La2FeCoO6 [P-1] by DFT-PBEsol -> unit cell volume 111.6 Å³, number of atoms in the cell 10